We ran r2SCAN+rVV10 on monoclinic As$_{2}$Se$_{3}$ (#14) and found that its maximum eigenvalue of the hole effective-mass tensor is 5.71 m0, its energy separation between the highest and second-highest valence bands at the VBM k-point is 0.33 eV, its smallest separation ΔE$_{min}$ to the next band for near-edge hole states is 0.16 eV and its depth of the highest opposite-spin valence state below the valence band maximum is 0.00 eV.